First-principles data

Crystal & Symmetry & Method & Energy above the convex hull [meV atom⁻¹] & E_coh [eV per atom] & DOS(EF) [per eV per atom] & Bare electronic specific heat coefficient γ [mJ/(mol K²)] & Density ρ [g cm⁻³] \\
\hline
CaLaMg2Ag4 & R-3m & r2SCAN & 48 & 2.84 & 0.53 & 10.00 & 6.02 \\